Calculated properties

At the HSE06 hybrid DFT level, chalcopyrite silver gallium sulfide (+1.5% uniaxial strain along [001], other dimensions held) shows a lowest q = 0 optical phonon frequency ν_opt (minus sign if imaginary) of 42.28 cm-1.
At the r2SCAN meta-GGA level, Ga3BP4 (space group R3m, no. 160) shows a lowest q = 0 optical phonon frequency ν_opt (minus sign if imaginary) of 73.58 cm-1, a lattice thermal conductivity at 300 K, averaged over x, y and z of 24.33 W/mK, a lattice thermal conductivity perpendicular to the c axis at 300 K of 24.27 W/mK, a κ_ph ∥ c at 300 K of 24.46 W/mK and an orientation-averaged phonon thermal conductivity at 300 K for isotopically pure material of 25.41 W/mK.
According to GGA-PBEsol, Ag3ScIn2Te6 (space group C2) has a lowest q = 0 optical phonon frequency ν_opt (minus sign if imaginary) of 26.11 cm-1.
According to PET-OMat-S (machine-learned potential), PtPbH6 (space group R-3m, no. 166) has a lowest q = 0 optical phonon frequency ν_opt (minus sign if imaginary) of -201.4 cm-1.
At the r2SCAN+D3(BJ) level, 2H-tungsten diselenide (+2.25% biaxial strain in the (0001) plane) shows a lowest q = 0 optical phonon frequency ν_opt (minus sign if imaginary) of 21.77 cm-1.
According to GGA-PBEsol, Al8P7As (space group R3m, no. 160) has a lowest q = 0 optical phonon frequency ν_opt (minus sign if imaginary) of 45.51 cm-1, a relative permittivity ε_r (electronic contribution, averaged over directions) of 8.444, a lattice thermal conductivity at 300 K, averaged over x, y and z of 43.98 W/mK, a lattice thermal conductivity perpendicular to the c axis at 300 K of 51.98 W/mK, a κ_ph ∥ c at 300 K of 28.00 W/mK and an orientation-averaged phonon thermal conductivity at 300 K for isotopically pure material of 43.98 W/mK.
At the GGA-PBEsol level, BaCuP (space group P63/mmc, no. 194) shows a lowest q = 0 optical phonon frequency ν_opt (minus sign if imaginary) of 72.59 cm-1.
At the PET-OMAD-S (machine-learned potential) level, VNO (space group I41md, no. 109) shows a lowest q = 0 optical phonon frequency ν_opt (minus sign if imaginary) of -256.7 cm-1.
At the HSE06 hybrid DFT level, SrYB2O6 (space group R-3, no. 148) shows a lowest q = 0 optical phonon frequency ν_opt (minus sign if imaginary) of 90.27 cm-1.
According to GGA-PBEsol, TiIr (space group Pnma) has a lowest q = 0 optical phonon frequency ν_opt (minus sign if imaginary) of 83.91 cm-1, a total EPC strength λ of 0.639 and an electron mean free path at 300 K of 2.872 nm.
At the r2SCAN meta-GGA level, Rb2Cs2ThO4 (space group C2/m) shows a lowest q = 0 optical phonon frequency ν_opt (minus sign if imaginary) of 49.82 cm-1, a relative permittivity ε_r (electronic contribution, averaged over directions) of 3.421 and a zero-frequency electronic refractive index (directional average) of 1.850.
According to GGA-PBEsol, MgZn2AsClI2 (space group Pm, no. 6) has a lowest q = 0 optical phonon frequency ν_opt (minus sign if imaginary) of 29.61 cm-1, a relative permittivity ε_r (electronic contribution, averaged over directions) of 5.386 and a zero-frequency electronic refractive index (directional average) of 2.321.
According to GGA-PBEsol, CrIr3 (space group Pm-3m) has a lowest q = 0 optical phonon frequency ν_opt (minus sign if imaginary) of 125.7 cm-1.
At the GGA-PBEsol level, BaAu2Zn2 (space group I4/mmm, no. 139) shows a lowest q = 0 optical phonon frequency ν_opt (minus sign if imaginary) of 51.44 cm-1.
At the r2SCAN meta-GGA level, NiAs-type aluminum phosphide (space group P63/mmc, no. 194) (at 8 GPa) shows a lowest q = 0 optical phonon frequency ν_opt (minus sign if imaginary) of 219.8 cm-1.
According to rVV10, HfZrPtSe6 (space group P3m1) (+1.12% shear strain between [11-20] and [1-100]) has a lowest q = 0 optical phonon frequency ν_opt (minus sign if imaginary) of 20.19 cm-1.
At the PBEsol+D3(BJ) level, zinc-blende gallium nitride (space group F-43m, no. 216) (+3% shear strain between [110] and [001]) shows a lowest q = 0 optical phonon frequency ν_opt (minus sign if imaginary) of 543.2 cm-1, a relative permittivity ε_r (electronic contribution, averaged over directions) of 5.924 and a zero-frequency electronic refractive index (directional average) of 2.434. Experiment gives unstrained GaN (zinc blende, F-43m) an electronic permittivity of 5.35 (single crystal, 300 K). Experiment gives unstrained GaN (zincblende, F-43m) a refractive index of 2.5 (at 413 nm).
According to PET-OMat-S (machine-learned potential), L12 Pt3Pb has a lowest q = 0 optical phonon frequency ν_opt (minus sign if imaginary) of 72.78 cm-1.
According to r2SCAN meta-GGA, Ga5PSb4 (space group R3m, no. 160) (on the lattice of In5PSb4) has a lowest q = 0 optical phonon frequency ν_opt (minus sign if imaginary) of 34.71 cm-1.
At the PET-OMat-S (machine-learned potential) level, rhombohedral Bi (space group R-3m) (+3% uniaxial strain along [1-100], other dimensions held) shows a lowest q = 0 optical phonon frequency ν_opt (minus sign if imaginary) of 75.58 cm-1.
At the r2SCAN meta-GGA level, Li5PS (space group P4/mmm, no. 123) (-0.8% uniaxial strain along [001]) shows a lowest q = 0 optical phonon frequency ν_opt (minus sign if imaginary) of 159.8 cm-1, a relative permittivity ε_r (electronic contribution, averaged over directions) of 5.195, a zero-frequency electronic refractive index (directional average) of 2.279 and a signed birefringence (n_ε − n_ω) of -0.024.
At the GGA-PBEsol level, KIn4 (space group I4/mmm, no. 139) shows a lowest q = 0 optical phonon frequency ν_opt (minus sign if imaginary) of 37.85 cm-1, a phonon-limited basal-plane resistivity at 300 K of 14.72 μΩ·cm, a ρ_c (phonon-limited, 300 K) of 46.86 μΩ·cm, a total EPC strength λ of 0.368 and an electron mean free path at 300 K of 12.08 nm.
At the r2SCAN meta-GGA level, InAlPAs (space group Pmm2, no. 25) shows a lowest q = 0 optical phonon frequency ν_opt (minus sign if imaginary) of 50.28 cm-1.
According to r2SCAN+D3(BJ), Bi2OS2 (space group Ibam) (+1.5% shear strain between [100] and [001]) has a lowest q = 0 optical phonon frequency ν_opt (minus sign if imaginary) of -60.85 cm-1, a relative permittivity ε_r (electronic contribution, averaged over directions) of 11.72 and a zero-frequency electronic refractive index (directional average) of 3.423.
At the HSE06 hybrid DFT level, Zn2GeTe4 (space group I-42m, no. 121) (+1.5% uniaxial strain along [100], other dimensions held) shows a lowest q = 0 optical phonon frequency ν_opt (minus sign if imaginary) of 54.66 cm-1.
At the PET-OMat-S (machine-learned potential) level, TlCoBiCl6 (space group P312, no. 149) shows a lowest q = 0 optical phonon frequency ν_opt (minus sign if imaginary) of 28.12 cm-1.
At the PET-OMAD-S (machine-learned potential) level, Zr4V4Al3Ga (space group Amm2, no. 38) shows a lowest q = 0 optical phonon frequency ν_opt (minus sign if imaginary) of -49.49 cm-1.
According to GGA-PBEsol, LiRh2NiC (space group P4/mmm) (on the lattice of MgRh2NiC) has a lowest q = 0 optical phonon frequency ν_opt (minus sign if imaginary) of 11.93 cm-1.
At the GGA-PBEsol level, Mn2Fe2PdNi (space group P2/m) (remark: doubtful) shows a lowest q = 0 optical phonon frequency ν_opt (minus sign if imaginary) of 103.4 cm-1.
At the HSE06 hybrid DFT level, dimanganese boride (space group I4/mcm, no. 140) shows a lowest q = 0 optical phonon frequency ν_opt (minus sign if imaginary) of -79.62 cm-1.
According to HSE06 hybrid DFT, GaAlAs2 (space group R3m, no. 160) has a lowest q = 0 optical phonon frequency ν_opt (minus sign if imaginary) of 56.55 cm-1.
At the r2SCAN meta-GGA level, Sn2PbSi5 (space group P-42m, no. 111) shows a lowest q = 0 optical phonon frequency ν_opt (minus sign if imaginary) of 59.93 cm-1.